TiRh2 (Cmmm) was studied in r²SCAN, where its 450 nm reflectance equals 62 %, its 550 nm reflectance equals 62 %, its 633 nm reflectance equals 62 % and its 650 nm reflectance equals 62 %.
Within r²SCAN, TbRhGe2 (Immm) is found to have a 450 nm reflectance of 46 %, a 550 nm reflectance of 45 %, a 633 nm reflectance of 47 % and a 650 nm reflectance of 47 %.
CaLaZnSi₃ (Fmmm, orthorhombic) was studied in r²SCAN, where its 450 nm reflectance equals 45 %, its 550 nm reflectance equals 38 %, its 633 nm reflectance equals 38 % and its 650 nm reflectance equals 39 %.
W2PdPt8 (C2/m) was studied in r²SCAN, where its 450 nm reflectance equals 64 %, its 550 nm reflectance equals 66 %, its 633 nm reflectance equals 68 % and its 650 nm reflectance equals 68 %.
SrIn (Cmcm) was studied in r²SCAN, where its 450 nm reflectance equals 55 %, its 550 nm reflectance equals 55 %, its 633 nm reflectance equals 58 % and its 650 nm reflectance equals 58 %.
Sr₃Ir₂Ga₃ (Cmcm, orthorhombic) was studied in r²SCAN, where its 450 nm reflectance equals 50 %, its 550 nm reflectance equals 51 %, its 633 nm reflectance equals 47 % and its 650 nm reflectance equals 47 %.
TaNb₆W (Amm2, orthorhombic) was studied in r²SCAN, where its 450 nm reflectance equals 55 %, its 550 nm reflectance equals 54 %, its 633 nm reflectance equals 55 % and its 650 nm reflectance equals 55 %.
Within r²SCAN, Mg₂Rh₃Ge (Cmmm, orthorhombic) is found to have a 450 nm reflectance of 50 %, a 550 nm reflectance of 52 %, a 633 nm reflectance of 53 % and a 650 nm reflectance of 54 %.
CaAg₂Al₃ (P6/mmm, hexagonal) was studied in r²SCAN, where its 450 nm reflectance equals 57 %, its 550 nm reflectance equals 58 %, its 633 nm reflectance equals 64 % and its 650 nm reflectance equals 65 %.
Within r²SCAN, La₂Ni₄Al₅ (Fmmm, orthorhombic) is found to have a 450 nm reflectance of 50 %, a 550 nm reflectance of 53 %, a 633 nm reflectance of 50 % and a 650 nm reflectance of 49 %.
Within r²SCAN, HfRhAl (Pnma, orthorhombic) is found to have a 450 nm reflectance of 49 %, a 550 nm reflectance of 50 %, a 633 nm reflectance of 54 % and a 650 nm reflectance of 54 %.
Within r²SCAN, Y₂PtAl (P2₁/m, monoclinic) is found to have a 450 nm reflectance of 38 %, a 550 nm reflectance of 55 %, a 633 nm reflectance of 58 % and a 650 nm reflectance of 59 %.